DFT results

Ca₂TiO₄ (space group Pnma, #62), vanadium-on-Ti substitution / r²SCAN with HSE06 band edges / zero-phonon line for hole capture in charge state 0: 3.75 eV / d_FC (hole capture, initial charge state 0): 1.12 eV / average phonon energy ⟨ħω⟩ for hole trapping at a defect of charge 0: 79 meV / lower-bound Huang-Rhys factor for capture of a hole by the defect with charge 0: 14.1 / classical hole capture barrier (q = 0): 1.54 eV / E_em (radiative h⁺ capture, initial charge 0): 2.63 eV
Cu2ZnSnS4 (space group I-4), Sb on Sn's site / r²SCAN with HSE06 band edges / zero-phonon line for hole capture in charge state 0: 0.67 eV / d_FC (hole capture, initial charge state 0): 0.14 eV / average phonon energy ⟨ħω⟩ for hole trapping at a defect of charge 0: 29 meV / lower-bound Huang-Rhys factor for capture of a hole by the defect with charge 0: 4.7 / classical hole capture barrier (q = 0): 0.52 eV / E_em (radiative h⁺ capture, initial charge 0): 0.53 eV
beta-copper(I) thiocyanate (space group P6₃mc, #186), interstitial H atom (Hᵢ) / r²SCAN with HSE06 band edges / ZPL energy for electron capture by the 0 charge state: 2.03 eV / Franck–Condon relaxation energy on electron trapping by the 0 charge state: 0.38 eV / average phonon energy for electron capture in charge state 0: 86 meV / classical barrier for nonradiative electron capture in the 0 charge state: 1.77 eV / E_em (radiative e⁻ capture, initial charge 0): 1.64 eV / free-to-bound emission linewidth at 300 K (electron capture in charge state 0): 0.44 eV
strontium gallium tantalate (space group I4/m, #87), Si-on-Ga substitution (Si_Ga) / r²SCAN with HSE06 band edges (remark: further charges may be stable) / zero-phonon line for hole capture in charge state 0: 4.85 eV / d_FC (hole capture, initial charge state 0): 0.95 eV / average phonon energy ⟨ħω⟩ for hole trapping at a defect of charge 0: 83 meV / lower-bound Huang-Rhys factor for capture of a hole by the defect with charge 0: 11.4 / classical hole capture barrier (q = 0): 4.03 eV / E_em (radiative h⁺ capture, initial charge 0): 3.90 eV
6H-Ba₄Ta₂O₉ (space group P6₃/m, #176), Cl-on-O substitution (Cl_O), 12i position, fractional coordinates 0.11, 0.36, 0.61 / r²SCAN with HSE06 band edges (remark: further charges may be stable) / zero-phonon line for hole capture in charge state 0: 4.31 eV / d_FC (hole capture, initial charge state 0): 1.17 eV / average phonon energy ⟨ħω⟩ for hole trapping at a defect of charge 0: 53 meV / classical hole capture barrier (q = 0): 2.12 eV / E_em (radiative h⁺ capture, initial charge 0): 3.14 eV / emission bandwidth at 300 K for hole capture by a center of charge 0: 0.67 eV
CsK₂Ho(PO₄)₂ (space group P3̄m1, #164), Mg-on-Ho substitution (Mg_Ho) / r²SCAN with HSE06 band edges (remark: further charges may be stable) / ZPL energy for electron capture by the 0 charge state: 5.00 eV / Franck–Condon relaxation energy on electron trapping by the 0 charge state: 1.38 eV / average phonon energy for electron capture in charge state 0: 72 meV / Huang–Rhys factor S (lower bound, electron capture, q = 0): 19.3 / classical barrier for nonradiative electron capture in the 0 charge state: 2.36 eV / E_em (radiative e⁻ capture, initial charge 0): 3.61 eV
Li₂Mg₂(SO₄)₃ (space group Pbcn, #60), interstitial O (Oᵢ) / r²SCAN with HSE06 band edges / ZPL energy for electron capture by the 0 charge state: 3.95 eV / Franck–Condon relaxation energy on electron trapping by the 0 charge state: 4.25 eV
LiVO₂(TeO₃) (space group P2₁2₁2₁, #19), Te antisite on the Li site (Te_Li) / r²SCAN with HSE06 band edges / zero-phonon line for hole capture in charge state +2: 2.15 eV / d_FC (hole capture, initial charge state +2): 0.85 eV / average phonon energy ⟨ħω⟩ for hole trapping at a defect of charge +2: 79 meV / lower-bound Huang-Rhys factor for capture of a hole by the defect with charge +2: 10.7 / classical hole capture barrier (q = +2): 0.50 eV / E_em (radiative h⁺ capture, initial charge +2): 1.30 eV
ScRhF₆ (space group R3̄, #148), O-on-F substitution (O_F) / r²SCAN with HSE06 band edges / zero-phonon line for hole capture in charge state -1: 2.69 eV
B1 magnesium sulfide, vacant Mg site (Va_Mg) / r²SCAN with HSE06 band edges / ZPL energy for electron capture by the -1 charge state: 2.79 eV / Franck–Condon relaxation energy on electron trapping by the -1 charge state: 0.59 eV / average phonon energy for electron capture in charge state -1: 39 meV / Huang–Rhys factor S (lower bound, electron capture, q = -1): 15.3 / classical barrier for nonradiative electron capture in the -1 charge state: 2.03 eV / E_em (radiative e⁻ capture, initial charge -1): 2.20 eV
Ba₂Ge₂Te₅ (space group Pna2₁, #33), Sb-on-Te substitution (Sb_Te), position 4a, x/a = 0.06, y/b = 0.68, z/c = 0.95 / r²SCAN+rVV10 with HSE06 band edges / ZPL energy for electron capture by the 0 charge state: 0.78 eV / Franck–Condon relaxation energy on electron trapping by the 0 charge state: 0.19 eV / average phonon energy for electron capture in charge state 0: 15 meV / Huang–Rhys factor S (lower bound, electron capture, q = 0): 12.9 / classical barrier for nonradiative electron capture in the 0 charge state: 0.45 eV / E_em (radiative e⁻ capture, initial charge 0): 0.59 eV
2H-tungsten disulfide, interstitial W (Wᵢ) / r²SCAN+rVV10 with HSE06 band edges / ZPL energy for electron capture by the +2 charge state: 0.93 eV / Franck–Condon relaxation energy on electron trapping by the +2 charge state: 0.07 eV / E_em (radiative e⁻ capture, initial charge +2): 0.85 eV / free-to-bound emission linewidth at 300 K (electron capture in charge state +2): 0.14 eV
Sr2(CN2)Cl2 (space group C2/m), Co on Sr's site / r²SCAN with HSE06 band edges (remark: further charges may be stable) / zero-phonon line for hole capture in charge state -1: 3.23 eV / d_FC (hole capture, initial charge state -1): 0.76 eV / average phonon energy ⟨ħω⟩ for hole trapping at a defect of charge -1: 88 meV / classical hole capture barrier (q = -1): 2.02 eV / E_em (radiative h⁺ capture, initial charge -1): 2.47 eV / emission bandwidth at 300 K for hole capture by a center of charge -1: 0.63 eV
α-silicon nitride, Si antisite on the N site (Si_N), position 2a, x/a = 0, y/b = 0, z/c = 0.29 / DD-RSH-CAM (remark: further charges may be stable) / zero-phonon line for hole capture in charge state -1: 5.04 eV / d_FC (hole capture, initial charge state -1): 0.82 eV / average phonon energy ⟨ħω⟩ for hole trapping at a defect of charge -1: 89 meV / lower-bound Huang-Rhys factor for capture of a hole by the defect with charge -1: 9.2 / classical hole capture barrier (q = -1): 5.45 eV / E_em (radiative h⁺ capture, initial charge -1): 4.22 eV
GaTeCl (space group Pnnm, #58), Cl antisite on the Te site (Cl_Te) / r²SCAN+rVV10 with HSE06 band edges / ZPL energy for electron capture by the 0 charge state: 1.53 eV / Franck–Condon relaxation energy on electron trapping by the 0 charge state: 1.47 eV / average phonon energy for electron capture in charge state 0: 11 meV / Huang–Rhys factor S (lower bound, electron capture, q = 0): 129.4 / classical barrier for nonradiative electron capture in the 0 charge state: 0.00 eV
calcite-type scandium borate, Cl-on-O substitution (Cl_O) / r²SCAN with HSE06 band edges (remark: further charges may be stable) / zero-phonon line for hole capture in charge state 0: 5.42 eV / d_FC (hole capture, initial charge state 0): 0.94 eV / average phonon energy ⟨ħω⟩ for hole trapping at a defect of charge 0: 85 meV / lower-bound Huang-Rhys factor for capture of a hole by the defect with charge 0: 11.1 / classical hole capture barrier (q = 0): 5.35 eV / E_em (radiative h⁺ capture, initial charge 0): 4.48 eV
Mg₂VN₃ (space group Cmc2₁, #36), Al-on-Mg substitution (Al_Mg) / r²SCAN with HSE06 band edges / zero-phonon line for hole capture in charge state 0: 2.48 eV / d_FC (hole capture, initial charge state 0): 0.23 eV / average phonon energy ⟨ħω⟩ for hole trapping at a defect of charge 0: 93 meV / E_em (radiative h⁺ capture, initial charge 0): 2.25 eV
Ba₂Hf₃O₈ (space group C2/m, #12), Al-on-Hf substitution (Al_Hf), Wyckoff position 4h (0, 0.26, 0.5) / r²SCAN with HSE06 band edges / ZPL energy for electron capture by the 0 charge state: 4.57 eV / Franck–Condon relaxation energy on electron trapping by the 0 charge state: 1.51 eV / average phonon energy for electron capture in charge state 0: 47 meV / Huang–Rhys factor S (lower bound, electron capture, q = 0): 32.5 / classical barrier for nonradiative electron capture in the 0 charge state: 1.55 eV / E_em (radiative e⁻ capture, initial charge 0): 3.06 eV
YVO4 (space group I41/amd), Mo on V's site / HSE (remark: further charges may be stable) / zero-phonon line for hole capture in charge state 0: 3.92 eV / d_FC (hole capture, initial charge state 0): 1.28 eV / average phonon energy ⟨ħω⟩ for hole trapping at a defect of charge 0: 85 meV / lower-bound Huang-Rhys factor for capture of a hole by the defect with charge 0: 15.1 / classical hole capture barrier (q = 0): 1.36 eV / E_em (radiative h⁺ capture, initial charge 0): 2.64 eV
ullmannite-type IrSbSe, vacant Ir site (Va_Ir) / r²SCAN with HSE06 band edges (remark: further charges may be stable) / ZPL energy for electron capture by the 0 charge state: 0.96 eV / Franck–Condon relaxation energy on electron trapping by the 0 charge state: 0.08 eV / E_em (radiative e⁻ capture, initial charge 0): 0.88 eV / free-to-bound emission linewidth at 300 K (electron capture in charge state 0): 0.15 eV
InPS₄ (space group I4̄, #82), As-on-S substitution (As_S) / r²SCAN with HSE06 band edges / zero-phonon line for hole capture in charge state -1: 1.91 eV / d_FC (hole capture, initial charge state -1): 0.40 eV / average phonon energy ⟨ħω⟩ for hole trapping at a defect of charge -1: 39 meV / lower-bound Huang-Rhys factor for capture of a hole by the defect with charge -1: 10.2 / classical hole capture barrier (q = -1): 1.39 eV / E_em (radiative h⁺ capture, initial charge -1): 1.50 eV
PX-phase lead titanate, Al-on-Ti substitution (Al_Ti) / r²SCAN with HSE06 band edges (remark: further charges may be stable) / ZPL energy for electron capture by the 0 charge state: 2.67 eV / Franck–Condon relaxation energy on electron trapping by the 0 charge state: 1.08 eV / average phonon energy for electron capture in charge state 0: 40 meV / Huang–Rhys factor S (lower bound, electron capture, q = 0): 26.8 / classical barrier for nonradiative electron capture in the 0 charge state: 0.59 eV / E_em (radiative e⁻ capture, initial charge 0): 1.59 eV
PtSi₃As₂ (space group P1, #1), vacant As site (Va_As), position 1a, x/a = 0.94, y/b = 0.56, z/c = 0.59 / r²SCAN with HSE06 band edges (remark: further charges may be stable) / zero-phonon line for hole capture in charge state -1: 0.40 eV / d_FC (hole capture, initial charge state -1): 0.17 eV / average phonon energy ⟨ħω⟩ for hole trapping at a defect of charge -1: 18 meV / lower-bound Huang-Rhys factor for capture of a hole by the defect with charge -1: 9.0 / classical hole capture barrier (q = -1): 0.08 eV / E_em (radiative h⁺ capture, initial charge -1): 0.23 eV
WO2Cl2 (space group Pmc21), interstitial Cl / r²SCAN+rVV10 with HSE06 band edges (remark: further charges may be stable) / zero-phonon line for hole capture in charge state -1: 2.89 eV / d_FC (hole capture, initial charge state -1): 0.38 eV / average phonon energy ⟨ħω⟩ for hole trapping at a defect of charge -1: 32 meV / classical hole capture barrier (q = -1): 4.15 eV / E_em (radiative h⁺ capture, initial charge -1): 2.51 eV / emission bandwidth at 300 K for hole capture by a center of charge -1: 0.35 eV